DFT results

We ran r2SCAN+rVV10 on C₂H₈N₁₀O₂ [P2₁/c, monoclinic] and found that its average volume per atom is 8 A^3/atom. We ran r2SCAN on Na3VO3Se [R3c] and found that its average volume per atom is 17 A^3/atom.